Formula & Symmetry & Theory & Remark & Result \\
\hline
Ni$_7$CoNSe$_{15}$ & Cm & DFT (r2SCAN) & - & total spin moment per formula unit 0.00 μB \\
Ho$_4$Ni$_{10}$Al$_{21}$ & C2/m & DFT (r2SCAN) & 4f moments left out & total magnetic moment 0.00 μB/formula unit \\